crystal & symmetry & theory & result \\
\hline
V$_{6}$GaAs & Pm$\bar{3}$ & r²SCAN & energy above the convex hull 26 meV per atom; cohesion energy 4.59 eV atom⁻¹; DOS at E$_{F}$ 1.28 per eV per atom; Sommerfeld parameter γ from the bare DOS at E$_{F}$ 24.08 mJ/(mol K²); crystal density 7.05 g/cc \\
InRuGa & Cmcm & PBEsol+DMFT & electronic specific-heat coefficient γ 2.721 mJ/(mol K²) \\